compound; symmetry; case; method; result
Cr2 Mo3; P4/mmm, no. 123; -1.2% strain applied along the [001] axis; DFT (r2SCAN); "cell parameter a 3.045 Å; c-axis lattice parameter 14.98 Å; volumetric mass density 9.364 g cm⁻³; mean nearest-neighbour distance 2.616 Å; d_min(Mo–first shell) 2.608 Å; maximum distance from Mo to its first-shell neighbors 3.200 Å"
B1 Ge1 O2; C2, no. 5; compare: mixture; RPBE against the same mixture relaxed again; energy above the competing-phase mixture (RPBE) 33 meV/atom